## hexagonal ordered Ta0.5Nb1.5S3 (space group P6_322, No. 182)
r2SCAN results
average partial charge on tantalum by Bader partitioning: 1.74 e
average partial charge on niobium by Bader partitioning: 1.50 e
average partial charge on sulfur by Bader partitioning: -1.04 e

## Sr2CoO4 (space group P21/c)
HSE06 results
max. abs. magnetic moment per Co atom (within atomic spheres): 3.04 μ_B
max. abs. magnetic moment per O atom (within atomic spheres): 0.42 μ_B

## monoclinic K3MoO3(PO4) (space group C2/m, No. 12), at 300 K
r2SCAN results
lattice contribution to the thermal conductivity along a within one grain of size 100 nm: 0.81 W/mK
lattice thermal conductivity along the b axis within a single 100 nm grain: 0.71 W/mK
lattice thermal conductivity along the c axis within a single 100 nm grain: 0.79 W/mK

## orthorhombic SnPb3SSe2Te (space group Pmm2, No. 25)
HSE06 results
remark: doubtful: the gap is so narrow that the bands may be inverted
directionally averaged hole effective mass (harmonic mean): 0.075 mₑ

## tetragonal V2MoZn (space group P4/mmm, No. 123)
r2SCAN results
absorptive part of the interband relative permittivity at 0.5 eV: 33
absorptive part of the interband relative permittivity at 0.75 eV: 37
absorptive part of the interband relative permittivity at 1 eV: 61
absorptive part of the interband relative permittivity at 1.25 eV: 53
absorptive part of the interband relative permittivity at 1.5 eV: 42
absorptive part of the interband relative permittivity at 2 eV: 36

## monoclinic Ba2CaSn2 (space group C2/m, No. 12)
r2SCAN results
volume per atom: 39.4 Å^3/atom

## tetragonal BaIn2Ga2 (space group I4/mmm, No. 139), +2.4% biaxial strain in the (110) plane
r2SCAN results
unit-cell edge length a: 4.812 angstrom
cell length c: 11.57 angstrom
ρ: 6.282 g/cm³
⟨d_NN⟩: 2.912 angstrom
minimum distance from Ba to its nearest neighbors: 3.582 angstrom
distance from Ba to its farthest first-shell neighbor: 3.763 angstrom

## hexagonal Ti3GeN2 (space group P6_3/mmc, No. 194)
r2SCAN results
ρλ figure of merit along the worst transport axis: 17.3 ×10⁻¹⁶ Ω m²

## Al(111)/Mg4Nb2O9(0001) interface
r2SCAN+rVV10 with HSE06 band edges results
remark: this method failed a lab check: a barrier's change between two metals on one substrate
n-type Schottky barrier: 1.81 eV
p-type Schottky barrier: 3.43 eV

## monoclinic ZrSnS4 (space group C2/m, No. 12)
LDA results
volume per atom: 21.5 Å^3/atom

## BaIn2Ge2 (space group P-3m1)
r2SCAN results
modulus of the indium nuclear quadrupole coupling e²Qq/h: 49.7 MHz
max. NQR freq. (In): 8.28 MHz
EFG tensor eigenvalue V_zz for Ge: -1.88 ×10²¹ V/m²
EFG asymmetry (Ge): 0.00
modulus of the germanium nuclear quadrupole coupling e²Qq/h: 8.92 MHz
max. NQR freq. (Ge): 1.49 MHz

## monoclinic MgMnSi2O6 (space group C2/c, No. 15)
HSE06 results
calculated energy band gap: 4.53 eV

## (01-12) rhombohedral chromium(III) carbodiimide surface (space group R-3c, No. 167), N termination above C
r2SCAN results
occupied surface-state energy relative to the VBM: 0.31 eV
depth of empty surface states below the conduction band minimum: 0.40 eV
directionally averaged tensile surface stress: -0.2 N/m

## triclinic SbTe2F6 (space group P-1, No. 2)
evGW0 results
calculated energy band gap: 2.39 eV

## triclinic Mg2As2O5 (space group P-1, No. 2)
r2SCAN results
ΔH_f: -2.09 eV per atom

## alpha-zirconium(II) iodide (space group P2_1/m, No. 11)
r2SCAN+rVV10 with HSE06 band edges results
Fermi-level limit for hole doping measured upward from the top of the valence band: -0.73 eV
n-type doping limit (E_CBM − E_F): -0.60 eV